crystal  space group  functional  result
HfInYTe5  No. 156  r2SCAN+rVV10  unit-cell volume 271.2 Å³; number of atoms in the cell 8
Ta2SrO6  No. 62  RPBE  unit-cell volume 501.1 Å³; number of formula units Z 4
Pd2LaSrSb2  No. 164  r2SCAN meta-GGA  unit-cell volume (Z = 1) 159.0 Å³
Pt2Ti2GeSi  No. 115  HSE06 hybrid DFT  unit-cell volume (6 atoms) 102.0 Å³
Ba2AgAuO4  C2/m  CAM-B3LYP  unit-cell volume (16 atoms) 289.6 Å³
Ni4NaAs12  No. 204  r2SCAN meta-GGA  unit-cell volume (Z = 2) 591.6 Å³
Nb4Sc3C3N4  No. 166  GGA-PBEsol  unit-cell volume (hexagonal axes) 459.9 Å³; number of formula units Z 3
MgB2SiO6  No. 148  TM  unit-cell volume (hexagonal axes, Z = 3) 245.3 Å³
AuRb  No. 187  HSE06 hybrid DFT  unit-cell volume (2 atoms) 90.07 Å³
Ca3Tl5Br12  No. 189  r2SCAN+rVV10  unit-cell volume 644.4 Å³; number of formula units Z 1
Ni3Fe13  No. 38  r2SCAN meta-GGA  unit-cell volume (32 atoms) 371.5 Å³
Ga36SbN35  No. 156  r2SCANh  unit-cell volume 837.4 Å³; number of atoms in the cell 72
β′-ZnAu  -  r2SCAN meta-GGA  unit-cell volume (2 atoms) 31.49 Å³
Mg3S2Se  No. 139  PET-OMat-S (machine-learned potential)  unit-cell volume 226.4 Å³; number of formula units Z 2; volume per atom 18.87 Å³
AlReLi  No. 129  r2SCAN meta-GGA  unit-cell volume 91.50 Å³; number of formula units Z 2
Ca4AsSeSCl  I-4m2  r2SCAN+D3(BJ)-ATM  unit-cell volume (Z = 2) 396.5 Å³